compound, space group, case, theory, result
Ca2Pd2Ga3, C2/m, -, DFT (r2SCAN), energy above hull (E_hull) 21 meV/atom; cohesion energy 3.70 eV per atom; total DOS at the Fermi energy 0.35 per eV per atom; band-structure Sommerfeld coefficient γ_band 5.81 mJ/(mol K²); mass density 5.96 g cm⁻³
La2CaTiO6, R-3, -, DFT (PBEsol), lowest optical-branch frequency at the BZ center (negative for an imaginary mode) 59.04 cm^-1; αV/3 (300 K) 2.990 ppm/°C; Gruneisen gamma at 300 K 0.429; Cp at 300 K 204.5 J/(mol K); S_298.15 237.1 J/(mol K)
NiSi2, "C2/m, monoclinic", -, PBEsol+DMFT, Sommerfeld coefficient 2.337 mJ/(mol K²)
AgBHg2Se4, "I-4, tetragonal", -, "r2SCAN, harmonic", "upper-to-lower edge frequency ratio of the lowest phonon band gap (r2SCAN, 1 if no gap) 1.11; zero-point vibrational energy (ZPVE) from the r2SCAN meta-GGA 30.4 meV/atom; vibrational entropy S_vib at 298 K (r2SCAN) 338.4 J/(mol K)"
In6Mg2Sn, "C2/m, monoclinic", -, DFT (r2SCAN), cohesion energy 2.36 eV per atom; total DOS at the Fermi energy 0.43 per eV per atom; band-structure Sommerfeld coefficient γ_band 9.09 mJ/(mol K²); mass density 6.17 g cm⁻³; spin-orbit-corrected formation energy per atom -0.020 eV per atom
B2LaRu2, "I4/mmm, tetragonal", -, PBEsol+DMFT, Sommerfeld coefficient 5.770 mJ/(mol K²)
C3V2Zr2, "C2/m, monoclinic", -, PBEsol+DMFT, Sommerfeld coefficient 8.407 mJ/(mol K²)
HfIrNbTa, "F-43m, cubic", -, PBEsol+DMFT, Sommerfeld coefficient 8.808 mJ/(mol K²)
Cu2Au8Ge, Immm, -, DFT (r2SCAN), energy above hull (E_hull) 83 meV/atom; cohesion energy 3.49 eV per atom; total DOS at the Fermi energy 0.32 per eV per atom; band-structure Sommerfeld coefficient γ_band 8.4 mJ/(mol K²); mass density 15.89 g cm⁻³; spin-orbit-corrected formation energy per atom 0.056 eV per atom
Ag2Sr2Zn3, "C2/m, monoclinic", -, DFT (r2SCAN), energy above hull (E_hull) 38 meV/atom; cohesion energy 2.20 eV per atom; total DOS at the Fermi energy 0.53 per eV per atom; band-structure Sommerfeld coefficient γ_band 8.75 mJ/(mol K²); mass density 5.63 g cm⁻³
NiRhRu, "C2/m, monoclinic", -, DFT (r2SCAN), energy above hull (E_hull) 64 meV/atom; cohesion energy 5.40 eV per atom; total DOS at the Fermi energy 1.10 per eV per atom; band-structure Sommerfeld coefficient γ_band 7.74 mJ/(mol K²); mass density 11.52 g cm⁻³
IrO6Sn2, "Pmn2_1, orthorhombic", -, "PET-OMat, harmonic, at constant volume, on a structure that the potential relaxed and DFT didn't", MLIP harmonic CV(298 K) 167.4 J/(mol K)
BNi2, "I4/mcm, tetragonal", at 6 GPa, PBEsol+DMFT, Sommerfeld coefficient 5.373 mJ/(mol K²)
Al3Co2La, "Cmcm, orthorhombic", -, DFT (r2SCAN), energy above hull (E_hull) 56 meV/atom; cohesion energy 4.48 eV per atom; total DOS at the Fermi energy 0.35 per eV per atom; band-structure Sommerfeld coefficient γ_band 4.92 mJ/(mol K²); mass density 5.50 g cm⁻³
O6Pt2Sr, "P-31m, trigonal", -, DFT (r2SCAN), Cv (T = 50 K) 35.1 J/(mol K); Cv (T = 100 K) 75.6 J/(mol K); Cv (T = 200 K) 135.0 J/(mol K); Cv (T = 298 K) 171.0 J/(mol K); Cv (T = 600 K) 207.9 J/(mol K); Cv (T = 1000 K) 217.8 J/(mol K)
MgNiO2, "I4_1/amd, tetragonal", -, r2SCAN+U, S_vib at 50 K 1.2 J/(mol K); S_vib at 100 K 8.8 J/(mol K); S_vib at 200 K 36.4 J/(mol K); S_vib at 298 K 63.6 J/(mol K); S_vib at 600 K 123.6 J/(mol K); S_vib at 1000 K 172.4 J/(mol K)